Computed values

formula; space group; method; remark; result
Mn3Si; Pm-3m; HISS; doubtful; "volume of the unit cell (4 atoms) 66.91 Å³; volume per atom 16.73 Å³"
Y3CoZn2; P4/mmm; optPBE-vdW; -; conventional cell volume (Z = 1) 129.4 Å³